Calculated properties

Formula	Symmetry	Method	Result	observed
AlGe4Ni2Y4	C2/m	DFT-r2SCAN	modulus of elasticity in shear 63.4 GPa; Young modulus 156 GPa; transverse contraction ratio 0.23; density 6.18 g/cm^3; modulus of hydrostatic compression 97.5 GPa; universal anisotropy 0.42	-
PdCuAu	I4mm	DFT-r2SCAN	modulus of elasticity in shear 40.3 GPa; Young modulus 112 GPa; transverse contraction ratio 0.39; density 13.9 g/cm^3; modulus of hydrostatic compression 168 GPa; universal anisotropy 5.3	-
GdVO3	Pnma	r2SCAN+U	modulus of elasticity in shear 90.0 GPa; Young modulus 234 GPa; transverse contraction ratio 0.30; density 7.38 g/cm^3; modulus of hydrostatic compression 194 GPa; universal anisotropy 0.14	density = 7.41 g/cm³ (perovskite, from unit-cell volume)
NiPd3Cu4	P4/mmm	DFT-r2SCAN	modulus of elasticity in shear 53.8 GPa; Young modulus 147 GPa; transverse contraction ratio 0.36; density 10.3 g/cm^3; modulus of hydrostatic compression 176 GPa; universal anisotropy 5.3	-
MoNbW2	F-43m	DFT-r2SCAN	modulus of elasticity in shear 121 GPa; Young modulus 315 GPa; transverse contraction ratio 0.31; density 14.2 g/cm^3; modulus of hydrostatic compression 272 GPa; universal anisotropy 0.23	-
IrNi2Ta	Amm2	DFT-r2SCAN	modulus of elasticity in shear 117 GPa; Young modulus 308 GPa; transverse contraction ratio 0.31; density 15.5 g/cm^3; modulus of hydrostatic compression 276 GPa; universal anisotropy 0.25	-
CGeMn2Sc	Cmcm	DFT-r2SCAN	modulus of elasticity in shear 60.1 GPa; Young modulus 152 GPa; transverse contraction ratio 0.26; density 5.77 g/cm^3; modulus of hydrostatic compression 103 GPa; universal anisotropy 0.99	-
Cu2NiSnO4	P2/m	DFT-r2SCAN	modulus of elasticity in shear 50 GPa; Young modulus 134 GPa	-
C14H11DyN2O11	P-1	r2SCAN+rVV10	modulus of elasticity in shear 14.5 GPa; Young modulus 37.3 GPa; transverse contraction ratio 0.29; density 2.41 g/cm^3; modulus of hydrostatic compression 23.3 GPa; universal anisotropy 3.1	-
Ca2O6TaY	Pc	DFT-r2SCAN	modulus of elasticity in shear 68.5 GPa; Young modulus 175 GPa; transverse contraction ratio 0.28; density 5.68 g/cm^3; modulus of hydrostatic compression 128 GPa; universal anisotropy 0.18	-
Ag5Bi	Cmmm	DFT-r2SCAN	modulus of elasticity in shear 19.7 GPa; Young modulus 54.9 GPa; transverse contraction ratio 0.39; density 10.7 g/cm^3; modulus of hydrostatic compression 84.7 GPa; universal anisotropy 0.78	-
SrIrAs	P213	DFT-r2SCAN	modulus of elasticity in shear 25.3 GPa; Young modulus 69.5 GPa; transverse contraction ratio 0.37; density 8.42 g/cm^3; modulus of hydrostatic compression 92.2 GPa; universal anisotropy 0.84	-
huntite-type B4Fe3O12Sm	-	r2SCAN+U	modulus of elasticity in shear 57.3 GPa; Young modulus 155 GPa; transverse contraction ratio 0.36; density 4.54 g/cm^3; modulus of hydrostatic compression 172 GPa; universal anisotropy 1.7	-
C2SiZr3	P63/mmc	DFT-r2SCAN	modulus of elasticity in shear 121 GPa; Young modulus 296 GPa; transverse contraction ratio 0.22; density 5.93 g/cm^3; modulus of hydrostatic compression 175 GPa; universal anisotropy 0.04	-
ScZr2AlC	P4/mmm	DFT-r2SCAN	modulus of elasticity in shear 96.3 GPa; Young modulus 232 GPa; transverse contraction ratio 0.20; density 4.84 g/cm^3; modulus of hydrostatic compression 130 GPa; universal anisotropy 0.16	-
As2Ge2Sr	P42mc	DFT-r2SCAN	modulus of elasticity in shear 28 GPa; Young modulus 71 GPa	-
CRe8W	R3m	DFT-r2SCAN	modulus of elasticity in shear 156 GPa; Young modulus 411 GPa	-
La2MnCuAs2O2	P-4m2	DFT-r2SCAN	modulus of elasticity in shear 40.8 GPa; Young modulus 104 GPa; transverse contraction ratio 0.28; density 6.43 g/cm^3; modulus of hydrostatic compression 76.5 GPa; universal anisotropy 0.63	-
As2O6Pd	Pmna	DFT-r2SCAN	modulus of elasticity in shear 15.4 GPa; Young modulus 39.1 GPa; transverse contraction ratio 0.27; density 4.35 g/cm^3; modulus of hydrostatic compression 19.0 GPa; universal anisotropy 3.1	-
In2Ni3Sr	P6/mmm	DFT-r2SCAN	modulus of elasticity in shear 49.5 GPa; Young modulus 126 GPa; transverse contraction ratio 0.27; density 7.40 g/cm^3; modulus of hydrostatic compression 89.3 GPa; universal anisotropy 0.13	-
Na2O5Si2	P21/c	DFT-r2SCAN	modulus of elasticity in shear 34 GPa; Young modulus 80 GPa	Na2O5Si2 (amorphous): shear modulus = 22.9 GPa, Young's modulus = 60.3 GPa
Cu3I6Y	P-31c	DFT-r2SCAN	modulus of elasticity in shear 6 GPa; Young modulus 15 GPa	-
BeHg2Te3	Cmc21	r2SCAN+rVV10	modulus of elasticity in shear 19.7 GPa; Young modulus 52.0 GPa; transverse contraction ratio 0.32; density 7.36 g/cm^3; modulus of hydrostatic compression 48.2 GPa; universal anisotropy 0.32	-
Al9Ru2Sr	P6/mmm	DFT-r2SCAN	modulus of elasticity in shear 41.8 GPa; Young modulus 107 GPa; transverse contraction ratio 0.28; density 3.90 g/cm^3; modulus of hydrostatic compression 79.1 GPa; universal anisotropy 0.87	-